Simulation summary

orthorhombic Pb2GeMgTe4 [Cmmm], under 2 GPa by SOGGA => volume per atom 28.5 Å3/atom
rhombohedral CH6F6N3As [R-3m], under 3 GPa by rVV10 => volume per atom 8.6 Å3/atom
orthorhombic LaAlC [Cmcm] by HSE (remark: doubtful: it includes the strain energy of another functional's geometry) => formation enthalpy -0.30 eV per atom
MnInGaS4 [R3m] by r²SCAN+SOC => magnetic anisotropy constant K 0.068 MJ/m³, magnetic anisotropy energy (MAE) 0.064 meV per magnetic atom
LiNi(CO3)(SO4) [P21] by r²SCAN+U => Neel temperature 18 K, TMF 46 K, paramagnetic Curie temperature θp -17 K, magnon energy bandwidth 31 meV
orthorhombic FrMgInF6 [Imma] by r²SCAN => energy separation between the two highest valence bands 0.00 eV
Zn3SeTe2 [Cc] by Stillinger-Weber (force field) => lowest zone-center optical phonon frequency (negative if imaginary) 69.71 cm-1
cubic Nb6VRh [Pm-3] by r²SCAN => L* 86, redness (a*) -1, colour coordinate b* 3, C* 3
cubic Pd4Al(001) surface [P213], 13.2 Å thick layer by MS-B86bl => work function 4.49 eV
orthorhombic Pb2TeS [Pmn21] by r²SCAN => formation enthalpy -0.54 eV per atom
rhombohedral MgAl2Se4 [R-3m], antisite selenium on the aluminum sublattice (Se_Al), at the chemical potential limit most favorable to the defect by r²SCAN+rVV10 with HSE06 band edges (remark: further charges may be stable) => formation energy (EF = Eg/2) 0.97 eV
tetragonal MnFe2Ir [P4/mmm] by r²SCAN => DOS at EF 0.47 per eV per atom
rhombohedral Ti8C5(0001) surface [R-3m], terminated by half a plane of C, with 4 Ti beneath by r²SCAN => surface energy per unit area 2.57 J m-2
trigonal WMo2Se2S4 [P3m1], CB electrons by HSE06+SOC => Seebeck coefficient α for a doping density of 1e+18/cm³ at 600 K -548 uV/K, Seebeck coefficient α for a doping density of 1e+19/cm³ at 600 K -350 uV/K, Seebeck coefficient α for a doping density of 1e+20/cm³ at 600 K -155 uV/K, Seebeck coefficient α for a doping density of 1e+21/cm³ at 600 K -70 uV/K
rock-salt europium selenide by r²SCAN+D4 => magnetization M 3.50 Bohr magnetons per atom [experimental value: saturation moment per atom = 3.35 μB (NaCl type, 0 K, ferromagnetic state in applied field)]
triclinic V5O9 [P1] by r²SCAN+U => energy above the hull (EAH) 0.0 meV per atom, ρ_calc 4.66 g/cm^3
rhombohedral Ca2Ni3Cu [R-3m] by r²SCAN => TCR at 300 K 0.36 % per K, 77 K resistivity 3.4 micro-ohm cm, ρ_wire (8 nm, 300 K, best of three axes) 32 micro-ohm cm, current-weighted average electron MFP ⟨ℓ⟩ at 300 K 6.8 nm, Drude momentum relaxation time at 300 K 17 fs, carrier thermal conductivity at 300 K according to the Wiedemann–Franz law 33 W m⁻¹ K⁻¹
arsenene/SnSb2Te4 vdW heterojunction by r²SCAN+rVV10 with HSE06 band edges (remark: this method failed a lab check: barrier for holes) => valence-band offset (SnSb2Te4 minus arsenene) 0.673 eV
rhombohedral Na3Dy3SnSe8 [R-3m] by r²SCAN+rVV10 => formation enthalpy -1.65 eV per atom
hexagonal TlTi3N2(10-10) surface [P63/mmc] by r²SCAN => H2O adsorption energy ΔE_ads in the molecular state from r2SCAN -0.82 eV
Cu2MgSiS4(010)/monoclinic bismuth vanadate (110) by r²SCAN+rVV10 => interfacial work of separation 0.39 J m-2, minimum distance across the interface d_min 1.99 Å, interface dipole Δ 0.60 eV
InS [P-6m2], holes by HSE06+SOC => Seebeck coefficient α for a doping density of 1e+18/cm³ at 600 K 555 uV/K, Seebeck coefficient α for a doping density of 1e+19/cm³ at 600 K 358 uV/K, Seebeck coefficient α for a doping density of 1e+20/cm³ at 600 K 172 uV/K
orthorhombic magnesium tungstate (MgWO4) [Pbcn], evaluated at temperature T = 300 K by r²SCAN => phonon frequency at which cumulative κ_lat reaches 50% of the total 67 cm-1, phonon frequency at which cumulative κ_lat reaches 90% of the total 226 cm-1
MgZnCo4S8 [F-43m] by r²SCAN => energy separation between the two highest valence bands 0.00 eV